{"formula": "TiV3O8", "sg": "Cc", "xc": "r²SCAN+U", "E_hull [meV atom⁻¹]": 22, "volumetric mass density [g/cc]": 3.92}
{"formula": "K₂NaNpBr₆", "sg": "P2₁/c", "xc": "r²SCAN+rVV10", "E_hull [meV atom⁻¹]": 34, "cohesive energy [eV atom⁻¹]": 3.61, "volumetric mass density [g/cc]": 4.11, "formation energy per atom including spin-orbit coupling [eV atom⁻¹]": -1.905}
{"formula": "alpha-metaboric acid (H₃B₃O₆)", "xc": "r²SCAN+rVV10", "E_hull [meV atom⁻¹]": 18, "cohesive energy [eV atom⁻¹]": 5.60, "volumetric mass density [g/cc]": 1.95, "measured": "density 1.78 g/cm³ (III, orthorhombic)"}
{"formula": "Pm6CoBr10", "sg": "P-1", "xc": "r²SCAN+rVV10", "remark": "4f levels left out", "E_hull [meV atom⁻¹]": 0.0, "volumetric mass density [g/cc]": 5.22, "total moment (4f moments not included) [μB per formula unit]": 0.00}
{"formula": "PZT 50/50 (Pb₂ZrTiO₆)", "sg": "P4mm", "xc": "r²SCAN", "E_hull [meV atom⁻¹]": 21, "cohesive energy [eV atom⁻¹]": 5.93, "volumetric mass density [g/cc]": 7.82, "formation energy per atom including spin-orbit coupling [eV atom⁻¹]": -2.559}
{"formula": "Fe₂IrBr₈", "sg": "Cm", "xc": "r²SCAN+U+rVV10", "E_hull [meV atom⁻¹]": 98, "volumetric mass density [g/cc]": 4.91, "formation energy per atom including spin-orbit coupling [eV atom⁻¹]": -0.508}
{"formula": "Y₆Al₃O", "sg": "Cmc2₁", "xc": "r²SCAN", "E_hull [meV atom⁻¹]": 87, "cohesive energy [eV atom⁻¹]": 4.69, "volumetric mass density [g/cc]": 4.09}
{"formula": "CsAuI₄O₁₂", "sg": "P1̄", "xc": "r²SCAN", "E_hull [meV atom⁻¹]": 0.0, "cohesive energy [eV atom⁻¹]": 2.86, "volumetric mass density [g/cc]": 5.48, "formation energy per atom including spin-orbit coupling [eV atom⁻¹]": -0.451}
{"formula": "LaGdCu₂O₄", "sg": "P3̄m1", "xc": "r²SCAN", "E_hull [meV atom⁻¹]": 39, "cohesive energy [eV atom⁻¹]": 5.87, "volumetric mass density [g/cc]": 5.93}
{"formula": "TlAgPuCl₅", "sg": "C2/c", "xc": "r²SCAN+rVV10", "E_hull [meV atom⁻¹]": 79, "cohesive energy [eV atom⁻¹]": 3.64, "volumetric mass density [g/cc]": 5.26, "formation energy per atom including spin-orbit coupling [eV atom⁻¹]": -1.633}
{"formula": "RuAl2", "sg": "Fddd", "xc": "r²SCAN", "E_hull [meV atom⁻¹]": 0.0, "cohesive energy [eV atom⁻¹]": 5.26, "volumetric mass density [g/cc]": 6.24, "measured": "density 6.206 g/cm³ (X-ray)"}
{"formula": "C₈H₈Cl₂O₄S", "sg": "P1̄", "xc": "r²SCAN+rVV10", "E_hull [meV atom⁻¹]": 295, "cohesive energy [eV atom⁻¹]": 4.60, "volumetric mass density [g/cc]": 1.80}
{"formula": "CsBiSnBr6", "sg": "P312", "xc": "r²SCAN+rVV10", "E_hull [meV atom⁻¹]": 58, "cohesive energy [eV atom⁻¹]": 2.82, "volumetric mass density [g/cc]": 4.18, "formation energy per atom including spin-orbit coupling [eV atom⁻¹]": -1.033}
{"formula": "CsKThF6", "sg": "P-31c", "xc": "r²SCAN", "E_hull [meV atom⁻¹]": 123, "cohesive energy [eV atom⁻¹]": 5.17, "volumetric mass density [g/cc]": 3.79, "formation energy per atom including spin-orbit coupling [eV atom⁻¹]": -3.758}
{"formula": "Tl2SmErSe4", "sg": "P2/m", "xc": "r²SCAN+rVV10", "remark": "4f levels left out", "E_hull [meV atom⁻¹]": 3, "volumetric mass density [g/cc]": 7.53, "formation energy per atom including spin-orbit coupling [eV atom⁻¹]": -1.562}
{"formula": "potassium tetrafluoroiodate (KIF₄)", "sg": "I4/mcm", "xc": "r²SCAN", "E_hull [meV atom⁻¹]": 0.0, "cohesive energy [eV atom⁻¹]": 2.98, "volumetric mass density [g/cc]": 3.52, "formation energy per atom including spin-orbit coupling [eV atom⁻¹]": -2.045}
{"formula": "C₂₆H₃₂N₁₀NiS₂", "sg": "P1̄", "xc": "r²SCAN+rVV10", "E_hull [meV atom⁻¹]": 226, "cohesive energy [eV atom⁻¹]": 4.72, "volumetric mass density [g/cc]": 1.44}
{"formula": "C₇H₅Cl₂FN₂O₃", "sg": "P1̄", "xc": "r²SCAN+rVV10", "E_hull [meV atom⁻¹]": 223, "cohesive energy [eV atom⁻¹]": 4.86, "volumetric mass density [g/cc]": 1.95}
{"formula": "Cs₂Hg₃Sn₂S₈", "sg": "P1̄", "xc": "r²SCAN+rVV10", "E_hull [meV atom⁻¹]": 0.0, "cohesive energy [eV atom⁻¹]": 3.02, "volumetric mass density [g/cc]": 5.19, "formation energy per atom including spin-orbit coupling [eV atom⁻¹]": -0.670, "measured": "density 5.207 g/cm³ (triclinic, calculated from X-ray cell)"}
{"formula": "BaPb₃Ti₄O₁₂", "sg": "Pmm2", "xc": "r²SCAN", "E_hull [meV atom⁻¹]": 4, "cohesive energy [eV atom⁻¹]": 5.92, "volumetric mass density [g/cc]": 7.26, "formation energy per atom including spin-orbit coupling [eV atom⁻¹]": -2.708}
{"formula": "Sr₂CuF₆", "sg": "Pba2", "xc": "r²SCAN", "E_hull [meV atom⁻¹]": 40, "cohesive energy [eV atom⁻¹]": 4.83, "volumetric mass density [g/cc]": 4.34, "measured": "Sr2CuF6 (P-4b2): density 4.29 g/cm³ (powder, direct density measurement)"}
{"formula": "C17H16BrNO", "sg": "P21", "xc": "r²SCAN+rVV10", "E_hull [meV atom⁻¹]": 202, "cohesive energy [eV atom⁻¹]": 5.01, "volumetric mass density [g/cc]": 1.60}
{"formula": "Sc₃(SeO₃)₄F", "sg": "P6₃", "xc": "r²SCAN", "E_hull [meV atom⁻¹]": 1, "cohesive energy [eV atom⁻¹]": 4.95, "volumetric mass density [g/cc]": 4.01}
{"formula": "C4H8F4MoN2O4Zn", "sg": "P3121", "xc": "r²SCAN+rVV10", "E_hull [meV atom⁻¹]": 142, "cohesive energy [eV atom⁻¹]": 4.52, "volumetric mass density [g/cc]": 2.69}